Computed values

| crystal | space group | system | functional | remark | result |
|---|---|---|---|---|---|
| Ca2BiSbO6 | R-3 | - | r2SCAN | - | ω$_{LO}$,max 679 cm^-1 |
| tetragonal GdSbO$_{2}$Br$_{2}$ | P4mm | - | r²SCAN+rVV10 | - | energy above the hull (EAH) 24 meV/atom; E$_{coh}$ 4.79 eV per atom; calculated density 6.65 g/cm3; E$_{form}$ (SOC) -2.157 eV per atom |
| LaOsGeSi | P21/m | - | r2SCAN | - | abs(C$_{Q}$) for Ge 46.9 MHz; max. NQR freq. (Ge) 7.18 MHz; zz component of the Si electric-field-gradient tensor in its principal axis system -2.16 ×10²¹ V/m²; Si quadrupolar asymmetry parameter η$_{Q}$ 0.48 |
| FrYS4 | P4/nbm | - | r²SCAN+rVV10 | - | mean Bader effective charge Q$_{B}$ of Fr 0.82 e; mean Bader effective charge Q$_{B}$ of Y 2.00 e; mean Bader effective charge Q$_{B}$ of S -0.70 e |
| orthorhombic Mg$_{7}$SiN$_{6}$ | Ibam | p-type transport | HSE06 + SOC | - | maximum PF/τ at 300 K 5.6 ×10¹⁰ W/(m K² s); maximum PF/τ at 600 K 13 ×10¹⁰ W/(m K² s); maximum PF/τ at 900 K 19 ×10¹⁰ W/(m K² s) |
| monoclinic C$_{7}$H$_{6}$Br$_{2}$N$_{4}$Zn | P2$_{1}$/c | - | r²SCAN+rVV10 | - | heat of formation -0.13 eV per atom |
| monoclinic Ag$_{8}$ZnAl$_{2}$ | C2/m | - | r2SCAN | - | N_4d(E$_{F}$) of Ag in states/(eV·Ag atom) 0.042; N_3d(E$_{F}$) of Zn in states/(eV·Zn atom) 0.004; N_3p(E$_{F}$) of Al in states/(eV·Al atom) 0.44 |
| rhombohedral ScTaC$_{2}$ | R3m | - | PBEsol | doubtful: the cell is unstable against strain in DFT | single-crystal elastic constant C11 282.7 GPa; single-crystal elastic constant C12 127.6 GPa; single-crystal elastic constant C13 14.38 GPa; single-crystal elastic constant C33 277.7 GPa; single-crystal elastic constant C44 -163.2 GPa |
| orthorhombic LaSeF | Pnma | - | r²SCAN+rVV10 | - | Bader volume averaged over La sites 20.6 Å3; Bader volume averaged over Se sites 39.9 Å3; Bader volume averaged over F sites 14.8 Å3 |
| Ge | - | complex formed by Ga on a lattice site and Sn on a lattice site | r2SCAN | - | complex binding energy for ($\mathrm{Ga_{Ge}}$-$\mathrm{Sn_{Ge}}$)$^{1-}$ from $\mathrm{Ga_{Ge}}^{1-}$ + $\mathrm{Sn_{Ge}}^{0}$ (isolated defects minus complex) -0.08 eV |
| monoclinic Bi$_{2}$(SeO$_{3}$)$_{3}$ | P2$_{1}$/c | - | r2SCAN | - | maximum phonon frequency 826 cm^-1; frequency of the uppermost LO branch as q → 0 822 cm^-1; average phonon frequency ⟨ω⟩ 325 cm^-1; T$_{D}$ derived from the average phonon frequency 624 K; largest gap in the vibrational density of states (VDOS) 125 cm^-1; zero-point vibrational energy 60.5 meV/atom |
| Sc2In3Ga3 | Pmmm | - | r2SCAN | - | theoretical band gap 0.00 eV |
| Cu2Al2Te3S | C2 | S vacancy | HSE06 | - | transition level ε(0/1−) measured from the VBM 1.27 eV; transition level ε(0/1−) measured down from the CBM 0.79 eV; transition level ε(1−/2−) measured from the VBM 1.63 eV; transition level ε(1−/2−) measured down from the CBM 0.43 eV |
| Zr3AgO | Pm-3m | - | r2SCAN | - | wavelength of the dip in reflectivity 650 nm; minimum reflectance of the dip 52 % |
| trigonal Sr$_{3}$NbFe$_{2}$O$_{9}$ | P$\bar{3}$m1 | - | PBEsol | - | volume per atom 11.6 Å3/atom |
| tetragonal BaNbRhAs$_{2}$ (1 0 1) | I$\bar{4}$m2 | top layer As, then Rh and, on the other side, top layer As, then Nb | r2SCAN | - | averaged surface energy E$_{surf}$ 1.12 J/m2; mean surface stress (f$_{xx}$ + f$_{yy}$)/2 (tension positive) 0.5 N/m |